First-principles data

Q: What does r²SCAN give for Ba2YZn6 [P6/mmm]?
A: The occupation n_5p per Ba atom is 6.0, the normalized first moment of the occupied Ba 5p projected density of states about EF is -13.60 eV, the occupation n_4d per Y atom is 2.4, the normalized first moment of the occupied Y 4d projected density of states about EF is -1.84 eV, the occupation n_3d per Zn atom is 10 and the normalized first moment of the occupied Zn 3d projected density of states about EF is -7.32 eV.

Task: estimate the SevenNet-l3i5 (machine-learned potential) result for ordered Sc0.2In0.6Al0.2N [R3m] (+3% uniaxial deformation along [1-100], cell otherwise fixed).
Answer: wavenumber of the lowest-lying optical phonon at the Brillouin zone centre (negative if imaginary) 55.19 cm⁻¹

Task: estimate the r2SCAN+rVV10 result for C4H14Br4N2Sn [P2_1/c].
Answer: occupation n_2p per N atom 3.5, occupied N 2p band centre relative to the VBM -5.30 eV, occupation n_1s per H atom 0.7, occupied H 1s band centre relative to the VBM -5.00 eV, occupation n_5s per Sn atom 1.1 and occupied Sn 5s band centre relative to the VBM -7.06 eV

Task: estimate the HSE06 with spin–orbit coupling result for p-type conduction in hafnium molybdate [P-3m1].
Answer: Seebeck coefficient α for a doping density of 1e+18/cm³ at 300 K 771 uV/K, Seebeck coefficient α for a doping density of 1e+19/cm³ at 300 K 573 uV/K, Seebeck coefficient α for a doping density of 1e+20/cm³ at 300 K 375 uV/K and Seebeck coefficient α for a doping density of 1e+21/cm³ at 300 K 184 uV/K

Q: What does r²SCAN give for Y2RhSi2 [C2/m]?
A: The unscreened plasma frequency is 2.36 eV, the root-mean-square Fermi velocity is 3.27 ×10⁵ m/s, the ρ0 × λ is 30.9 ×10⁻¹⁶ Ω m², the smallest principal plasma frequency is 1.95 eV, the Drude plasma energy (maximum over directions) is 2.66 eV and the resistivity × MFP along the best axis is 23.2 ×10⁻¹⁶ Ω m².

Task: estimate the r2SCAN+rVV10 with HSE06 band edges result for the Fd-3m C(110)/I4_1/a NbO2(100) interface.
Answer: valence band lineup (C measured from NbO2) 0.61 eV and conduction band lineup (C measured from NbO2) 4.40 eV

Q: What does r²SCAN give for the ScRe2O6(100) surface [P2_1/c] (terminated by O over Re)?
A: The work function is 4.13 eV.

Task: estimate the HSE06 result for MgZnO2 [P3m1].
Answer: E_form -2.13 eV atom⁻¹

Task: estimate the MACE-MPA-0 (machine-learned potential) result for TiVC [P4/nmm].
Answer: Voigt–Reuss–Hill shear modulus 139.8 GPa, modulus of elasticity (Hill average) 350.8 GPa, elastic stiffness constant C11 438.9 GPa, elastic stiffness constant C12 184.8 GPa, elastic stiffness constant C13 130.5 GPa and elastic stiffness constant C33 386.5 GPa

Q: What does HSE06 give for CuZnGe2O6 [C2/c]?
A: The maximum absolute local magnetic moment on Cu (atomic-sphere integration) is 0.77 μ_B.

Q: What does PBEsol give for lanthanum nickel borocarbide [I4/mmm]?
A: The crystal density is 7.053 g cm⁻³, the mean nearest-neighbour distance is 1.886 angstrom, the lattice parameter along the a axis is 3.747 angstrom, the length of lattice vector c is 9.721 angstrom and the mean La-site bond distance (CN = 4) is 2.650 angstrom.
Experiment gives it a = 3.801 Å (298 K).

Task: estimate the r2SCAN+rVV10 result for Pm-3m FeNi3(110) on Pm-3m YPd3(110).
Answer: separation work 3.54 J m⁻², minimum atom–atom distance between film and substrate 2.40 angstrom and work function of FeNi3 minus that of YPd3 0.35 eV

Q: What does r²SCAN give for D019 TiCo3 [P63/mmc]?
A: The local magnetic moment on Ti is -0.60 μ_B and the local magnetic moment on Co is 1.44 μ_B.

Task: estimate the Boltzmann equation in r2SCAN result for Mn2AlCr3S8 [R-3m] (remark: without scattering by spins).
Answer: ratio of maximum to minimum directional lattice thermal conductivity at 300 K from the Boltzmann transport equation with the r2SCAN functional 1.10, lattice thermal conductivity along the least conductive direction at 300 K (BTE, r2SCAN) 15.43 W/mK and lattice thermal conductivity (κxx + κyy + κzz)/3 at 300 K in r2SCAN 16.45 W/mK

Q: What does r²SCAN give for antiperovskite Fe3PtN?
A: The dω/dP of the highest-frequency phonon is 5.0 cm-1/GPa, the Gruneisen parameter of the highest phonon mode is 1.62, the lowest Grüneisen parameter among modes from 50 cm-1 upward is 1.37 and the bulk modulus (K) is 219 GPa.

Q: What does r²SCAN give for NiZnAl4 [I4_1/amd]?
A: The ρ × λ (worst axis) is 11.3 ×10⁻¹⁶ Ω m².

Q: What does r2SCAN+U give for LuCrO3 [Pnma]?
A: The average electron effective mass is 1.40 mₑ.

Task: estimate the PBEsol result for Nb2MoPt [P4/mmm] (with the lattice vectors of Nb2MoCu).
Answer: product of resistivity and electron mean free path in the ab plane 7.859 10⁻¹⁶ Ω m² and ρλ along the c-axis 5.922 10⁻¹⁶ Ω m²

Task: estimate the PBEsol result for Rb2LuScS4 [P2/m].
Answer: transverse sound velocity vt of the polycrystalline aggregate 2.677 km s⁻¹ and elastic-constant Debye temperature TD 304.8 K

Task: estimate the MACE-MPA-0 (machine-learned potential) result for YNb3Al8 [R3m].
Answer: E_form -0.34 eV atom⁻¹

Task: estimate the r2SCAN+rVV10, without spin-orbit coupling, over all directions result for Sr4As2O [I4/mmm].
Answer: average electron effective mass 0.31 mₑ

Task: estimate the r²SCAN result for ordered Cs1.5Na0.5BeF4 [P-3m1].
Answer: mh* (ab plane) 18 mₑ and mh* along c 5.5 mₑ

Task: estimate the r2SCAN+U result for MnVO4·H2O [C2/c].
Answer: theoretical minimum vertical gap between the valence and conduction bands 1.78 eV

Q: What does r2SCAN+rVV10 give for Tl2NbOF5 [I4mm]?
A: The mh* (ab plane) is 0.72 mₑ and the mh* along c is 2.1 mₑ.

Q: What does r²SCAN give for Zr2TaRh [P4/mmm]?
A: The K0 is 157 GPa.

Task: estimate the LDA result for a slab cut parallel to the (10-10) plane of MgLaPd2Ge2 (slab thickness of about 8 Å, indexed in the ordered cell, Pd atoms nearest the surface replaced with Pt) (remark: doubtful).
Answer: work function 3.87 eV

Task: estimate the r²SCAN result for NbVPd14 [P4/mmm].
Answer: maximum integrated spin magnetization within an atomic sphere 1.38 μ_B

Task: estimate the r²SCAN result for YTaNi2Sn2 [Pmn2_1].
Answer: Ta–Ni nearest-neighbor distance 2.42 angstrom, Ni–Sn nearest-neighbor distance 2.52 angstrom and Y–Ni nearest-neighbor distance 2.72 angstrom

Task: estimate the r²SCAN result for substitutional Re on the Ta site in zinc tantalate [P4_2/mnm] (1 out of 8).
Answer: net μ_spin per cell 2 μ_B

Q: What does r2SCAN+rVV10 give for Sr3GaP3 [Cmce]?
A: The E_form is -1.20 eV atom⁻¹.

Task: estimate the HSE06 result for ramsdellite titania.
Answer: theoretical band-gap energy 4.13 eV
Measurements on TiO2 (phase not stated) find a band gap of 3.05 eV (at T above 800 K).

Task: estimate the r²SCAN result for CsClF6 [R-3].
Answer: theoretical band-gap energy 3.70 eV